Compound  Space group  Functional  Hole mass in the heaviest direction [m_e]  Hole density of states mass [m_e]  Effective density of valence states at 300 K [per cm³]  observed
SnZnCu2Se3S  Cm, #8  HSE06+SOC  1.4  0.66  1.3e+19  -
V2Se3  P21/m  HSE06  0.98  1.3  3.8e+19  -
Bi2Te3  C2/m, #12  HSE06+SOC  0.33  0.48  8.4e+18  Bi2Te3 (R-3m): hole mass = 0.21 m_e (300 K)